Calculated properties

orthorhombic AgSr2 (Pnma) was studied in r2SCAN+SOC, where its unit cell volume (12 atoms) equals 460.6 Å³.